| Compound | Space group | Case | Method | Remark | Result |
|---|---|---|---|---|---|
| CaScPt2Ga4 | No. 38 | - | r2SCAN | - | resistivity times mean free path along worst axis 19.1 ×10⁻¹⁶ Ω m² |
| Sr5Ag2Bi5 | No. 12 | - | r2SCAN+rVV10 | - | theoretical band gap 0.00 eV |
| YIn2GaS6 | C2/c | - | r2SCAN + SOC | - | r2SCAN gap with the coupling 2.14 eV |
| Mn3AsN | No. 140 | - | r2SCAN | - | electrons per atom (filled shells, Mn 3d) 5.4; band centre from the Fermi level (filled shells, Mn 3d) -3.56 eV; electrons per atom (filled shells, As 4s) 1.7; band centre from the Fermi level (filled shells, As 4s) -11.98 eV; electrons per atom (filled shells, As 4p) 4.3; band centre from the Fermi level (filled shells, As 4p) -4.01 eV |
| In4Bi | C2/m | (010) surface, 4.7 Å film | rMS-RPBEl | doubtful: it includes the strain energy of another functional's geometry | surface energy 0.32 J/m2 |
| MnNbF6 | P-1 | - | r2SCAN+U | - | mean phonon frequency (Mn) 197 cm-1; mean phonon frequency (Nb) 249 cm-1; mean phonon frequency (F) 263 cm-1 |
| AuGeTaO5 | No. 15 | - | r2SCAN | - | formation energy -1.85 eV/atom |
| Sc3Co2Al | No. 123 | - | r2SCAN | - | field gradient Vzz (Co) 0.62 ×10²¹ V/m²; field gradient's asymmetry (Co) 0.00; quadrupole coupling size (Co) 6.31 MHz; highest NQR line (Co) 1.35 MHz; field gradient Vzz (Al) -0.98 ×10²¹ V/m²; field gradient's asymmetry (Al) 0.00 |
| Fe5Pt4Mn | No. 123 | - | PET-OMat-S (machine-learned potential) | - | shear modulus (Hill average) 91.27 GPa; Young's modulus (Hill average) 173.6 GPa; elastic constant C11 206.0 GPa; elastic constant C12 -88.18 GPa; elastic constant C13 18.36 GPa; elastic constant C33 181.7 GPa |
| C2H5Cl3O | Pca21 | - | r2SCAN+rVV10 | - | isochoric specific heat at 298 K 0.900 J/(g K) |
| TaNbRhPt | No. 47 | - | r2SCAN | - | elastic constant (C11) 328 GPa; elastic constant (C12) 251 GPa; elastic constant (C13) 171 GPa; elastic constant (C22) 327 GPa; elastic constant (C23) 169 GPa; elastic constant (C33) 447 GPa |
| Ca3SO6 | No. 148 | - | LAK | - | formation energy -2.45 eV/atom |